tetragonal UAsSe [P4/nmm] by DFT (r2SCAN) -> conventional cell volume 139.1 Å³, number of formula units Z 2
BaUZrO6 [P-31c] by DFT (r2SCAN) -> conventional cell volume 311.4 Å³, number of atoms in the cell 18
rhombohedral CaCd₂NpO₆ [R3] by DFT (r2SCAN) -> conventional cell volume (hexagonal axes, Z = 3) 423.9 Å³
rhombohedral Y₅N [R3̄m] by PET-OMAD-S (machine-learned potential) -> conventional cell volume (hexagonal axes, Z = 3) 457.4 Å³